Computed values

DFT (r2SCAN) run on Ba₃CaRhO₆ (No. 167) finished: barium phonon band centre = 106 cm-1, calcium phonon band centre = 243 cm-1, rhodium phonon band centre = 242 cm-1, oxygen phonon band centre = 351 cm-1
r²SCAN+rVV10 run on BeF2 (Cmc21), temperature: 300 finished: lattice thermal conductivity κL in the c direction at room temperature from the phonon BTE with the r2SCAN functional = 10.51 W m-1 K-1
TASK run on Cd₃Mg₃Se₅Te (No. 156) finished: theoretical band gap Eg = 2.37 eV
r²SCAN+rVV10 run on Fm-3m Pd(100) on C2/c V2Se9(110) (remark: this method failed a lab check: work of separation) finished: interfacial work of separation = 2.18 J m⁻²
DFT (r2SCAN) run on Zn2InGa2 (I4/mmm) finished: ratio of absorption cross-section to particle volume for a small sphere suspended in water at wavelengths of 400 to 700 nm = 4.5 μm²/μm³, ratio of absorption cross-section to particle volume for a small sphere suspended in water at wavelengths of 700 to 1350 nm = 1.6 μm²/μm³
r²SCAN+rVV10 run on CaYCuTe₃ (No. 11), (10-1) facet, outermost layer Ca, subsurface Te, from the bulk band edges finished: surface ionization potential (IP) = 3.87 eV
hybrid DFT (HSE06) run on MgSiAsP (No. 9), Al_Mg defect finished: (0/+) defect level above the top of the valence band = 1.82 eV, (0/+) defect level below the bottom of the conduction band = 0.04 eV
r²SCAN+rVV10 run on Cs₂CeHg₂S₅ (No. 13) finished: volume per atom = 29.9 Å3/atom
DFT (r2SCAN) run on V₂TiSiC₄ (No. 156) finished: lattice parameter a = 3.178 Å, cell parameter along the c axis = 10.53 Å, density = 4.072 g/cc, mean nearest-neighbour distance = 1.912 Å, shortest V–X distance (X in the first shell) = 1.847 Å, d_max from V to its first coordination shell = 2.036 Å
r²SCAN+rVV10 shifted to the HSE06 gap run on NpOF₄ (No. 87) finished: long-wavelength index of refraction = 1.88, ε∞ = 3.53, optical constant n at 589 nm = 1.93, optical anisotropy Δn in the long-wavelength limit = 0.311, Δn(589 nm) = 0.359, Abbe no. = 24
SCAN0 run on Zn2Cd3S3Te2 (R3m) finished: theoretical band gap Eg = 1.54 eV
DFT (r2SCAN) run on filled skutterudite PrFe₄P₁₂ finished: modulus of rigidity = 130 GPa, Young modulus = 308 GPa, Poisson ratio = 0.19, density = 5.16 g/cc, bulk modulus B = 165 GPa, universal anisotropy index A^U = 0.01
DFT-LDA run on Sn₂Ge₂STe₃ (No. 160), biaxial ε∥ = -1.5%, (0001) plane finished: volume per atom = 25.8 Å3/atom
HSE06 with spin–orbit coupling run on SrBiCuSe₃ (No. 11) finished: Seebeck coefficient S (undoped, DOS scattering, 600 K) = -685 μV K⁻¹, Seebeck coefficient S (undoped, DOS scattering, 900 K) = -438 μV K⁻¹
r²SCAN+rVV10 run on SrAg₅Te₄ (No. 71) finished: minimum Ag–Te interatomic distance = 2.78 Å, minimum Sr–Te interatomic distance = 3.28 Å
hybrid DFT (HSE06) run on Ru4NiAl5 (C2/m) finished: volume per atom = 12.9 Å3/atom